Simulation summary

Within r2SCAN+rVV10 shifted to the HSE06 gap, Y4N2Te3 [Pnna] is found to have a calculated absorption edge offset above Eg of 0.35 eV, a direct-transition absorption onset at α = 10 × 10⁴ cm⁻¹ of 3.00 eV, a linear absorption coefficient (direct transitions, 589 nm) of 0.00 per μm and a maximum theoretical PV efficiency for a 0.5-micrometer-thick absorber (direct absorption only) of 11.0 %. Cs4CrS4 [P42/nmc] was studied in r2SCAN+rVV10 shifted to the HSE06 gap, where its calculated absorption edge offset above Eg equals 0.11 eV, its direct-transition absorption onset at α = 10 × 10⁴ cm⁻¹ equals 2.59 eV, its linear absorption coefficient (direct transitions, 589 nm) equals 0.00 per μm and its maximum theoretical PV efficiency for a 0.5-micrometer-thick absorber (direct absorption only) equals 7.3 %. Within r2SCAN+rVV10 shifted to the HSE06 gap, Ag2BiInS4 [Pmn21] is found to have a calculated absorption edge offset above Eg of 0.40 eV, a direct-transition absorption onset at α = 10 × 10⁴ cm⁻¹ of 2.69 eV, a linear absorption coefficient (direct transitions, 589 nm) of 0.00 per μm and a maximum theoretical PV efficiency for a 0.5-micrometer-thick absorber (direct absorption only) of 13.4 %. Within r2SCAN+rVV10 shifted to the HSE06 gap, KTlPb2Cl8 [P2/m] is found to have a calculated absorption edge offset above Eg of 0.20 eV, a direct-transition absorption onset at α = 10 × 10⁴ cm⁻¹ of 2.88 eV, a linear absorption coefficient (direct transitions, 589 nm) of 0.00 per μm and a maximum theoretical PV efficiency for a 0.5-micrometer-thick absorber (direct absorption only) of 11.5 %.